At the r2SCAN+rVV10 level, BaPbW2O8 [No. 82] shows a unit-cell volume (24 atoms) of 375.1 Å³ and a volume per atom of 15.63 Å³.

According to r²SCAN, CdSbO2Cl [No. 11] has a volume of the conventional unit cell of 181.5 Å³, a number of formula units Z of 2 and a volume per atom of 18.15 Å³.